DFT results

## Mg2SiSe4 (I-42m), at 300 K
r2SCAN+rVV10 results
100 × F_cubic/F_harmonic at classical thermal displacements: 18
four-phonon percentage of the total scattering rate of heat-carrying phonons: 12
tunnelling contribution as a percentage of thermal conductivity: 2

## AuCd-type IrMo, for T = 300 K
DFT-r2SCAN results
100 × F_cubic/F_harmonic at classical thermal displacements: 12
four-phonon percentage of the total scattering rate of heat-carrying phonons: 11
tunnelling contribution as a percentage of thermal conductivity: 0.00

## Zn2AlO2N (Cmc21), at 600 K
DFT-r2SCAN results
100 × F_cubic/F_harmonic at classical thermal displacements: 24
four-phonon percentage of the total scattering rate of heat-carrying phonons: 13
tunnelling contribution as a percentage of thermal conductivity: 3

## Ir2S4Zn (#227), for T = 600 K
DFT-r2SCAN results
100 × F_cubic/F_harmonic at classical thermal displacements: 19
four-phonon percentage of the total scattering rate of heat-carrying phonons: 11
tunnelling contribution as a percentage of thermal conductivity: 3

## BiNiSbO6 (P42nm), at 600 K
r2SCAN+U results
100 × F_cubic/F_harmonic at classical thermal displacements: 20
four-phonon percentage of the total scattering rate of heat-carrying phonons: 8
tunnelling contribution as a percentage of thermal conductivity: 6

## NaO8PrSe2 (#2), for T = 300 K
DFT-r2SCAN results
100 × F_cubic/F_harmonic at classical thermal displacements: 15
tunnelling contribution as a percentage of thermal conductivity: 31

## V3Se4 (C2/m), at 300 K
DFT-r2SCAN results
100 × F_cubic/F_harmonic at classical thermal displacements: 17
four-phonon percentage of the total scattering rate of heat-carrying phonons: 4
tunnelling contribution as a percentage of thermal conductivity: 2

## B6Co21Sn2 (#225), for T = 600 K
DFT-r2SCAN results
100 × F_cubic/F_harmonic at classical thermal displacements: 24
four-phonon percentage of the total scattering rate of heat-carrying phonons: 8
tunnelling contribution as a percentage of thermal conductivity: 16

## S4Sc2Zn thiospinel, for T = 600 K
DFT-r2SCAN results
100 × F_cubic/F_harmonic at classical thermal displacements: 26
four-phonon percentage of the total scattering rate of heat-carrying phonons: 11
tunnelling contribution as a percentage of thermal conductivity: 9

## CoK4O4 (#137), for T = 300 K
r2SCAN+U results
100 × F_cubic/F_harmonic at classical thermal displacements: 25
four-phonon percentage of the total scattering rate of heat-carrying phonons: 13
tunnelling contribution as a percentage of thermal conductivity: 25

## O8ScV2Y (#119), for T = 300 K
DFT-r2SCAN results
100 × F_cubic/F_harmonic at classical thermal displacements: 14
four-phonon percentage of the total scattering rate of heat-carrying phonons: 15
tunnelling contribution as a percentage of thermal conductivity: 24

## AgSe2Y (#19), for T = 300 K
DFT-r2SCAN results
100 × F_cubic/F_harmonic at classical thermal displacements: 23
four-phonon percentage of the total scattering rate of heat-carrying phonons: 16
tunnelling contribution as a percentage of thermal conductivity: 32

## Cu2HgSiSeS3 (Cm), at 300 K
DFT-r2SCAN results
100 × F_cubic/F_harmonic at classical thermal displacements: 22
four-phonon percentage of the total scattering rate of heat-carrying phonons: 27
tunnelling contribution as a percentage of thermal conductivity: 9

## PrS3Yb (#63), for T = 600 K
DFT-r2SCAN results
100 × F_cubic/F_harmonic at classical thermal displacements: 26
four-phonon percentage of the total scattering rate of heat-carrying phonons: 15
tunnelling contribution as a percentage of thermal conductivity: 10

## Hf5Si4 (#92), for T = 600 K
DFT-r2SCAN results
100 × F_cubic/F_harmonic at classical thermal displacements: 17
four-phonon percentage of the total scattering rate of heat-carrying phonons: 10
tunnelling contribution as a percentage of thermal conductivity: 5

## defect stannite zinc selenogallate (#121), for T = 600 K
DFT-r2SCAN results
100 × F_cubic/F_harmonic at classical thermal displacements: 25
four-phonon percentage of the total scattering rate of heat-carrying phonons: 14
tunnelling contribution as a percentage of thermal conductivity: 3